DFT results

| crystal | symmetry | system | theory | remark | result | expt. |
|---|---|---|---|---|---|---|
| CuHg₂Mg₃Sr₃ | No. 189 | - | a learned potential, Reuss's bound at 300 K, on a structure that the potential relaxed and DFT didn't | - | bulk modulus in the Reuss approximation at 300 K computed with a machine-learned force field 31.1 GPa | - |
| BiCdCsS₂Se | No. 63 | - | r²SCAN+rVV10 | - | atomic volume 31 Å³/atom | - |
| AsBa₂Bi₃Mg₄ | No. 8 | - | LDA | - | hole effective mass (harmonic mean over directions) 0.147 mₑ; ΔE_mix vs. P3̄m1 BaMg₂Bi₂ and P3̄m1 BaMg₂As₂ 20.09 meV atom⁻¹ | - |
| CNNb₄Si₂ | No. 164 | - | r2SCAN | - | formation energy per atom -0.7 eV atom⁻¹ | - |
| Cl₅RbSn₂ | No. 140 | - | r²SCAN+rVV10 | - | min. optical phonon freq. (Γ point) -10 1/cm; frequency of the highest optical mode at the Γ point (LO–TO splitting included) 264 1/cm | - |
| Au₂In₂Li₃Mg | No. 115 | - | r2SCAN | - | crystal density 7.96 g/cm³; energy relative to competing phases -7 meV atom⁻¹; cohesive energy Ec 2.78 eV atom⁻¹; N(EF) 0.26 per eV per atom | - |
| InN₃ScY | No. 156 | - | r²SCAN+D3(BJ) | - | frequency of the lowest Γ-point optical mode (negative values denote imaginary frequencies) 109.5 1/cm; mean clamped-ion dielectric constant 8.182; long-wavelength index of refraction (isotropic average) 2.860 | - |
| ilmenite-type GeO₃Zn | - | - | r²SCAN, with polar phonons by Feynman's polaron | - | electron large-polaron effective mass 0.329 mₑ | - |
| BeCO3 | R3c | - | a learned potential, which relaxed it where DFT didn't | - | MLIP-relaxed volume 9.98 Å³/atom; MLIP formation energy of the MLIP-relaxed structure -2.026 eV atom⁻¹; ΔE_hull from MLFF-only structural relaxation 151 meV atom⁻¹ | - |
| Bi3Sb3Se8S | - | sheet | PBE | - | average nearest-neighbor distance ⟨dNN⟩ 2.838 Å; z_max − z_min of the atomic positions 6.910 Å; lattice parameter a 7.118 Å; cell length b 7.126 Å; average distance from S to its 3 nearest neighbors 2.968 Å; average distance from Se to its 3 nearest neighbors 2.890 Å | - |
| Bi₂O₅Se₂Ti₂ | No. 139 | - | HSE06 | - | calculated smallest direct gap 2.07 eV; crystal density 6.46 g/cm³; energy relative to competing phases 113 meV atom⁻¹ | - |
| CuNaTe | No. 129 | - | PBEsol, harmonic | - | softest optical mode frequency at q = 0 in GGA-PBEsol (negative if unstable) -27 1/cm; highest zone-centre vibrational frequency in PBEsol neglecting LO–TO splitting 170 1/cm; lowest phonon frequency at cell-doubling q-points (PBEsol, negative if imaginary) -31 1/cm; PBEsol frequency of the most unstable phonon mode (negative, or 0 if no mode is unstable) -31 1/cm; ω_max (PBEsol phonons) 187 1/cm | - |
| Pt₂Si₃ | No. 164 | - | PBEsol | - | crystal density 9.972 g/cm³; average nearest-neighbor distance ⟨dNN⟩ 2.468 Å; lattice parameter a 3.968 Å; unit-cell parameter c 5.793 Å; Si-site bond distance averaged over the first neighbor shell 2.761 Å | - |
| MgPbSe₃Sn | No. 156 | - | LAK | - | hole effective mass (harmonic mean over directions) 0.215 mₑ | - |
| ThSe3 | P21/m | - | vdW-DF-cx | - | crystal density 6.86 g/cm³; energy relative to competing phases 66 meV atom⁻¹ | density = 6.77 g/cm³ (ZrSe3 type, X-ray density from lattice parameters, X-ray diffraction) |
| F₆Hg₂Rb | No. 123 | - | r2SCAN | metallic, and in good metals electrons carry most of the heat | average sound velocity vm 2.06 km s⁻¹; max. P-wave velocity VP over all directions 4.63 km s⁻¹; minimum acoustic velocity v_min over all propagation directions 1.49 km s⁻¹; longitudinal acoustic impedance of the polycrystalline aggregate 23.6 MRayl; Cahill's glass limit of the phonon thermal conductivity at 300 K 0.58 W/m·K | - |
| spinel CdCr2S4 | Fd-3m | Pt substituting for Cr, 25% Pt | PBE0 | - | total spin moment per cell 8 μB; largest atomic spin magnetic moment 2.968 μB | - |
| BCoNY | No. 129 | - | PBE | - | magnetization M 0.0 μB per atom | - |
| B₂Ni₉Si₄ | No. 121 | - | r2SCAN | - | formation energy per atom -0.5 eV atom⁻¹ | - |
| HKO₆Os₂ | No. 5 | element: Os | r²SCAN+U+V (U and V by linear response) | - | maximum local magnetic moment (r2SCAN+U+V) 1.23 μB | - |
| Be2C | Fm-3m | +0.8% uniaxial strain along [111] | GW (G0W0@PBE) | - | calculated smallest direct gap 5.144 eV | - |
| La2AlMoO6 | R-3 | - | r2SCAN | - | crystal density 6.82 g/cm³; cohesive energy Ec 6.59 eV atom⁻¹ | - |
| BrOSc | No. 63 | - | r²SCAN+rVV10 | - | crystal density 3.68 g/cm³; energy relative to competing phases 9 meV atom⁻¹; cohesive energy Ec 5.92 eV atom⁻¹ | - |
| Al₅Ni₂Y₁₂ | No. 71 | non-spin-polarized | r2SCAN | - | atomic volume 27 Å³/atom | - |
| KMnSbTe | No. 129 | - | the learned potential PET-OMATPES, at its own relaxed structure and not DFT's | - | MLIP-relaxed volume 31.61 Å³/atom; MLIP formation energy of the MLIP-relaxed structure -0.607 eV atom⁻¹; ΔE_hull from MLFF-only structural relaxation 191 meV atom⁻¹ | - |
| NiS | No. 84 | - | r2SCAN | - | formation energy per atom -0.4 eV atom⁻¹ | NiS (α): formation enthalpy = -82 kJ/mol, or -0.425 eV/atom |
| triclinic B₂Mg₂O₅ | - | - | r2SCAN | - | crystal density 2.92 g/cm³; energy relative to competing phases -21 meV atom⁻¹; cohesive energy Ec 6.18 eV atom⁻¹ | density = 2.92 g/cm³ (triclinic) |
| cubic CNb | - | - | r2SCAN | - | DOS within ~0.4 eV of EF 0.352 states/eV per atom; Drude plasma energy ħω_p averaged over directions 7.670 eV; bulk resistivity × MFP, directional mean 7.146 10⁻¹⁶ Ω m² | - |
| LaTeCl | P4/nmm | - | r²SCAN+rVV10, Reuss's bound at 300 K | - | bulk modulus in the Reuss approximation at 300 K using r²SCAN with van der Waals corrections 59.5 GPa | - |
| ordered W₀.₅Mo₀.₅B₂ | No. 187 | - | r2SCAN | - | compression modulus 324 GPa | - |
| Sr3Zn2O4I2 | I4/mmm | - | HSE06 | - | calculated VBM–CBM gap 1.9 eV | - |
| F₄V | No. 14 | - | r²SCAN+rVV10 | - | formation energy per atom -3.1 eV atom⁻¹ | formation enthalpy = -1340 kJ/mol |